Simulation summary

compound & space group & theory & result \\
\hline
cuprous chromite & R-3m, no. 166 & r2SCAN+U & rms displacement along one axis at 298 K (Cu) 0.100 Å; rms displacement along one axis at 298 K (Cr) 0.059 Å; rms displacement along one axis at 298 K (O) 0.068 Å \\
Na8SnSb4 & Fd-3m, no. 227 & r2SCAN+rVV10 & rms displacement along one axis at 298 K (Na) 0.174 Å; rms displacement along one axis at 298 K (Sn) 0.125 Å; rms displacement along one axis at 298 K (Sb) 0.129 Å \\
SnICl & Pnma, no. 62 & r2SCAN+rVV10 & rms displacement along one axis at 298 K (Sn) 0.164 Å; rms displacement along one axis at 298 K (I) 0.144 Å; rms displacement along one axis at 298 K (Cl) 0.143 Å \\
antiperovskite Mn3SnN & - & DFT (r2SCAN) & rms displacement along one axis at 298 K (Mn) 0.081 Å; rms displacement along one axis at 298 K (Sn) 0.073 Å; rms displacement along one axis at 298 K (N) 0.075 Å \\
LiYb2Cl5 & C2/c, no. 15 & DFT (r2SCAN) & rms displacement along one axis at 298 K (Li) 0.170 Å; rms displacement along one axis at 298 K (Yb) 0.123 Å; rms displacement along one axis at 298 K (Cl) 0.123 Å \\
Ba2ZnSnS5 & Cmc21 & r2SCAN+rVV10 & rms displacement along one axis at 298 K (Ba) 0.111 Å; rms displacement along one axis at 298 K (Zn) 0.117 Å; rms displacement along one axis at 298 K (Sn) 0.100 Å; rms displacement along one axis at 298 K (S) 0.106 Å \\
aluminate sodalite Ca4Al6O12S & - & DFT (r2SCAN) & rms displacement along one axis at 298 K (Ca) 0.104 Å; rms displacement along one axis at 298 K (Al) 0.081 Å; rms displacement along one axis at 298 K (O) 0.107 Å; rms displacement along one axis at 298 K (S) 0.110 Å \\
Fe5Co3 & Im-3m, no. 229 & DFT (r2SCAN) & rms displacement along one axis at 298 K (Fe) 0.058 Å; rms displacement along one axis at 298 K (Co) 0.058 Å \\
TiAuAl & P63/mmc, no. 194 & DFT (r2SCAN) & rms displacement along one axis at 298 K (Ti) 0.077 Å; rms displacement along one axis at 298 K (Au) 0.083 Å; rms displacement along one axis at 298 K (Al) 0.095 Å \\
MnTi2O5 & C2/c, no. 15 & r2SCAN+U & rms displacement along one axis at 298 K (Mn) 0.080 Å; rms displacement along one axis at 298 K (Ti) 0.067 Å; rms displacement along one axis at 298 K (O) 0.077 Å \\
Sc4SiSe3 & I4/mmm, no. 139 & DFT (r2SCAN) & rms displacement along one axis at 298 K (Sc) 0.087 Å; rms displacement along one axis at 298 K (Si) 0.077 Å; rms displacement along one axis at 298 K (Se) 0.078 Å \\
DyBi2O4Cl & P4/mmm, no. 123 & DFT (r2SCAN) & rms displacement along one axis at 298 K (Dy) 0.075 Å; rms displacement along one axis at 298 K (Bi) 0.075 Å; rms displacement along one axis at 298 K (O) 0.084 Å; rms displacement along one axis at 298 K (Cl) 0.131 Å \\
FeGaTeO6 & P-31c, no. 163 & r2SCAN+U & rms displacement along one axis at 298 K (Fe) 0.065 Å; rms displacement along one axis at 298 K (Ga) 0.063 Å; rms displacement along one axis at 298 K (Te) 0.050 Å; rms displacement along one axis at 298 K (O) 0.068 Å \\
CsGdCdTe3 & Cmcm, no. 63 & r2SCAN+rVV10 & rms displacement along one axis at 298 K (Cs) 0.162 Å; rms displacement along one axis at 298 K (Gd) 0.116 Å; rms displacement along one axis at 298 K (Cd) 0.134 Å; rms displacement along one axis at 298 K (Te) 0.120 Å \\
Ba3Sc2S6 & I4/mmm & r2SCAN+rVV10 & rms displacement along one axis at 298 K (Ba) 0.107 Å; rms displacement along one axis at 298 K (Sc) 0.087 Å; rms displacement along one axis at 298 K (S) 0.117 Å \\
Ba2CaPd3O6 & Fmmm, no. 69 & DFT (r2SCAN) & rms displacement along one axis at 298 K (Ba) 0.138 Å; rms displacement along one axis at 298 K (Ca) 0.095 Å; rms displacement along one axis at 298 K (Pd) 0.086 Å; rms displacement along one axis at 298 K (O) 0.103 Å \\
Sc2IrO6 & P42/mnm, no. 136 & DFT (r2SCAN) & rms displacement along one axis at 298 K (Sc) 0.070 Å; rms displacement along one axis at 298 K (Ir) 0.051 Å; rms displacement along one axis at 298 K (O) 0.078 Å \\